Q: What does GGA-PBEsol give for AlNbPt₂ in P6₃/mmc, no. 194?
A: The ωln is 14.7 meV, the London penetration depth λL in the clean limit is 118 nm, the ξ_clean is 126 nm, the relative spread of the superconducting gap Δk across the Fermi surface is 56 % and the λep⟨(ħω)²⟩ is 161 meV².